Simulation summary

crystal  space group  case  theory  remark  result
Li$_{3}$P (0001) [P6$_{3}$/mmc] covered by Hf (0001) [P6$_{3}$/mmc]  -  -  r2SCAN+rVV10 with HSE06 band edges  this method failed a lab check: a barrier's change between two metals on one substrate  n-SBH -0.333 eV; p-SBH 1.62 eV
YAsO$_{3}$  P2$_{1}$/m  -  DFT-HSE06  -  computed VBM–CBM gap 3.73 eV
ordered Sc$_{0.25}$Al$_{0.75}$N  Cm  at 600 K  DFT-r2SCAN  -  a-axis phonon thermal conductivity κ$_{ph}$ 32 W m-1 K-1; LTC along the b-axis 45 W m-1 K-1; lattice thermal conductivity along the c axis 31 W m-1 K-1
Mn$_{2}$CoSn  F$\bar{4}$3m  at 15 GPa  DFT-PBEsol  -  V/N 12.1 Å^3/atom
LiTl$_{4}$F$_{5}$  P$\bar{1}$  -  r2SCAN+rVV10  -  crystallographic density D$_{x}$ 7.85 g/cm^3; decomposition energy ΔE$_{d}$ (compound minus competing phases) 68 meV atom⁻¹; energy of cohesion 3.63 eV/atom
Bi$_{4}$ZnO$_{9}$  P2/c  -  DFT-r2SCAN  -  mean atoms-in-molecules (AIM) basin volume for Bi 16.0 Å^3; mean atoms-in-molecules (AIM) basin volume for Zn 10.4 Å^3; mean atoms-in-molecules (AIM) basin volume for O 14.1 Å^3
Ta$_{3}$CN  R3m  -  DFT-r2SCAN  -  V/N 12.5 Å^3/atom
Ba$_{2}$IrTaO$_{6}$  Fm$\bar{3}$m  -  DFT-r2SCAN  -  ΔH$_{f}$ -2.67 eV/atom
SnGe  P63mc  -  SCAN  -  V/N 28.8 Å^3/atom
Ag$_{3}$Sb on an AlN (0001) substrate  -  -  r2SCAN with HSE06 band edges  this method failed its lab check  n-SBH 2.09 eV; p-SBH 3.52 eV
Ba$_{2}$YInTe$_{5}$(100)  Cmc2$_{1}$  terminated by Ba$_{2}$YInTe$_{5}$ over Ba$_{2}$YInTe$_{5}$, from the bulk band edges  r2SCAN+rVV10  -  surface electron affinity (EA) 3.76 eV
Ag$_{2}$Mn$_{3}$Br$_{8}$  R$\bar{3}$m  -  r2SCAN+U+rVV10  -  ΔH$_{f}$ -0.97 eV/atom
Mg$_{4}$Ag$_{5}$  P6$_{3}$/mcm  -  DFT-r2SCAN  -  plasma energy 6.14 eV; square root of the mean-square Fermi velocity 9.44 ×10⁵ m/s; ρ$_{0λ}$ product 13.4 ×10⁻¹⁶ Ω m²; lowest plasma frequency ω$_{p}$ 6.10 eV; plasma frequency along the direction where it is highest 6.21 eV; ρ$_{0λ}$ along the best axis 12.5 ×10⁻¹⁶ Ω m²
SrNi$_{2}$Ge  P6$_{3}$/mmc  -  DFT-r2SCAN  -  worst-axis resistivity scaling figure of merit ρ$_{0}$ × λ 88.1 ×10⁻¹⁶ Ω m²
SnV$_{2}$Cl$_{6}$  C2/m  -  DFT-HSE06  -  computed lowest direct bandgap 3.10 eV; computed band-gap energy (incl. SOC) 2.89 eV
AgMgAsO$_{4}$  I$\bar{4}$  -  DFT-r2SCAN  -  Kurtz–Perry effective second-harmonic generation coefficient d$_{KP}$ 0.68 pm/V; d$_{max}$ for E(2ω) ∥ E(ω) 0.93 pm/V; Miller's rule coefficient Δ 0.105 pm/V